Calculated properties

According to r²SCAN+rVV10, HgAu2Sr2 (P4/mbm, no. 127) has a volume of the unit cell of 273.2 Å³, a number of atoms in the cell of 10 and a volume per atom of 27.32 Å³.
According to optB88-vdW, Cr5Se8 (C2/m, no. 12) has a volume of the unit cell of 514.8 Å³, a number of atoms in the cell of 26 and a volume per atom of 19.80 Å³.
According to PBE, AgNiAsCl (R3m) has a volume of the unit cell (hexagonal axes, Z = 3) of 225.0 Å³.
According to SevenNet-0 (machine-learned potential), FeW2B2 (P4/mbm, no. 127) has a volume of the unit cell (10 atoms) of 105.6 Å³.